DFT results

r2SCAN+rVV10 gives Ba3Tb2O5Cl2 in I4/mmm a volume of the unit cell (Z = 2) of 486.0 Å³.